crystal	space group	case	method	result
Y3Rh2Ag	P4/mmm	-	DFT-r2SCAN	width of hyperbolic range 0.00 eV; mean interband ε2 from 800 to 2500 nm 26
MoI3	P63/mcm	at 300 K	r²SCAN+U+rVV10	median free path (heat carriers) 25 nm; median speed (heat carriers) 1.9 km/s; median lifetime (heat carriers) 13 ps